[PBEsol] Zr2TaNbGe2 [P-4m2]: E_f = -0.72 eV per atom
[r2SCAN] Ti3VC4 [Pm-3m]: E_f = -0.86 eV per atom
[r2SCAN+U] SrLaMnTaO6 [Pc]: E_f = -3.27 eV per atom
[GAM] Li2TiN2 [P-3m1]: E_f = -0.56 eV per atom